According to r2SCAN+D3(BJ), Sc$_{4}$S [R$\bar{3}$m] (pressurized to 1 GPa) has a N(E) within ~0.2 eV of E$_{F}$ of 1.192 states/eV per atom.
At the r²SCAN level, Ti$_{5}$Mg [P$\bar{6}$m2] shows a softest optical mode frequency at q = 0 (negative if unstable) of 48.33 cm-1.
At the MACE-MPA-0 (machine-learned potential) level, BiIn$_{2}$Se [R$\bar{3}$m] shows a B$_{0}$ of 38 GPa.
According to HSE, TlCdGaF6 [Imma] has a computed band-gap energy of 5.68 eV.